Calculated properties

Calculations on orthorhombic Ag2BiO3 (Pnn2) with DFT-r2SCAN yield a magnetization M of 0.00 Bohr magnetons per atom.
Calculations on H2O (Ibam) with r2SCAN+rVV10 yield a theoretical density of 1.31 g/cm³ and a crystal binding energy relative to isolated atoms of 3.49 eV/atom. In the lab, H2O (hexagonal, P63/mmc) shows a cohesive energy of 3.3365 eV per atom (0 K). In the lab, H2O (ice, P63/mmc) shows a density of 0.917 g/cm³ (269 K).
With AM05, we obtain for cubic BiPdSe (P2_13) a density of states N(E) averaged over approximately EF ± 0.4 eV of 0.412 states/eV per atom.
With DFT-PBEsol, we obtain for tetragonal Ba2MoO8W (I-4) a theoretical density of 5.761 g/cm³, a mean nearest-neighbour distance of 1.940 Å, a lattice parameter along the a axis of 5.595 Å, a lattice parameter c of 12.57 Å, a mean Mo–neighbor distance (4 nearest neighbors) of 1.776 Å and a mean W–neighbor distance (4 nearest neighbors) of 1.795 Å.
With r2SCAN+rVV10, we obtain for tetragonal Cs4P4SiSn (P-42m) a volume per atom of 34.7 Å^3/atom.
With DFT-PBEsol, we obtain for Ce3AlN (Pm-3m) a largest site-resolved magnetic moment of 0.52 Bohr magnetons, a saturation magnetic polarisation Js of 0.22 T, an absolute value of the spin polarization at EF of 33 % and an energetic preference for ferromagnetism over the lowest-lying alternative ordering of 14 meV per magnetic atom.
With DFT-PBEsol, we obtain for a neutral As interstitial in InGaAs2 (P3m1) (36-atom cell) (remark: doubtful) a total spin moment per cell of 0.250 Bohr magnetons and a max. atomic spin moment ms of 0.033 Bohr magnetons.
Calculations on antifluorite Mg2Sn (Fm-3m) (+1.5% biaxial strain in the (001) plane) with DFT-PBEsol yield a theoretical density of 3.553 g/cm³, a mean nearest-neighbour distance of 2.940 Å, a min. Sn–1NN distance of 2.940 Å, a longest Sn–X distance (X = first-shell neighbor) of 2.940 Å and an ε⊥ (normal to the (001) plane) of -1.123 %. Experiment gives unstrained Mg2Sn (Fm-3m) a density of 3.66 g/cm³ (300 K).